DFT results

r²SCAN+rVV10 gives Zn<sub>2</sub>CuIrBa<sub>4</sub> in P-6m2 a shear modulus of 5.9 GPa, a Young's modulus of 16.1 GPa, a Poisson ratio of 0.36, a density of 5.34 g/cm³, a hydrostatic bulk modulus of 17.8 GPa and a universal anisotropy index of 4.2. r²SCAN+rVV10 gives SnAuPSe<sub>3</sub> in P-1 a shear modulus of 11.2 GPa, a Young's modulus of 28.1 GPa, a Poisson ratio of 0.26, a density of 6.04 g/cm³, a hydrostatic bulk modulus of 17.4 GPa and a universal anisotropy index of 2.5. r²SCAN+U predicts that Ti<sub>4</sub>O<sub>5</sub> in I4/m has a shear modulus of 100 GPa and a Young's modulus of 253 GPa. r2SCAN meta-GGA gives Ca2Rh3Al in R-3m a shear modulus of 46 GPa and a Young's modulus of 122 GPa. r2SCAN meta-GGA gives FeCoB in Fmmm a shear modulus of 148 GPa and a Young's modulus of 375 GPa. r2SCAN meta-GGA gives MnP-type ruthenium arsenide a shear modulus of 86 GPa and a Young's modulus of 223 GPa. r2SCAN meta-GGA gives Co3Si in P63/mmc a shear modulus of 78.2 GPa, a Young's modulus of 209 GPa, a Poisson ratio of 0.34, a density of 8.03 g/cm³, a hydrostatic bulk modulus of 216 GPa and a universal anisotropy index of 0.90. r2SCAN meta-GGA gives WScSi in Pnma a shear modulus of 101 GPa, a Young's modulus of 252 GPa, a Poisson ratio of 0.24, a density of 8.44 g/cm³, a hydrostatic bulk modulus of 161 GPa and a universal anisotropy index of 0.49. r2SCAN meta-GGA gives Pt<sub>5</sub>Ni<sub>4</sub> in I4/mmm a shear modulus of 90.8 GPa, a Young's modulus of 241 GPa, a Poisson ratio of 0.33, a density of 16.5 g/cm³, a hydrostatic bulk modulus of 230 GPa and a universal anisotropy index of 0.39. r2SCAN meta-GGA predicts that GaCo<sub>8</sub> in I4/mmm has a shear modulus of 90.1 GPa, a Young's modulus of 235 GPa, a Poisson ratio of 0.30, a density of 8.99 g/cm³, a hydrostatic bulk modulus of 197 GPa and a universal anisotropy index of 1.8. r²SCAN+rVV10 gives CdMgSe<sub>2</sub> in Pc a shear modulus of 16.1 GPa, a Young's modulus of 43.4 GPa, a Poisson ratio of 0.34, a density of 4.71 g/cm³, a hydrostatic bulk modulus of 44.5 GPa and a universal anisotropy index of 0.67. r2SCAN meta-GGA predicts that Li<sub>8</sub>Te<sub>2</sub>O<sub>9</sub> in P-1 has a shear modulus of 34 GPa and a Young's modulus of 86 GPa.